First-principles data

formula; symmetry; method; birefringence (λ = 589 nm); RI at 589 nm; calculated energy of the absorption threshold above the fundamental gap [eV]
In3Ta3O6(BO3)2; P-62m; an independent-particle absorption spectrum (r2SCAN+rVV10, shifted to HSE06's gap); 0.041; 2.40; 0.79
orthorhombic lithium magnesium nitride; No. 62; an independent-particle absorption spectrum (r2SCAN+rVV10, shifted to HSE06's gap); 0.058; 2.16; 0.14